Calculated properties

With r2SCAN+rVV10, we obtain for rhombohedral Sb₃As (space group R3̄m, #166) a field gradient Vzz (As) of -1.85 ×10²¹ V/m², a field gradient's asymmetry (As) of 0.00, a quadrupole coupling size (As) of 13.9 MHz and a highest NQR line (As) of 6.96 MHz.
Calculations on hexagonal YNi₂Ge (space group P6₃/mmc, #194) with DFT-r2SCAN yield a volume of 16.2 Å³ per atom.